First-principles data

CdAlSbSe (space group R3m) / the Wannier-Mott model (on r2SCAN's masses and permittivity) (remark: by the Wannier-Mott model) / calculated binding energy of the exciton that the optical gap counts 0.02 eV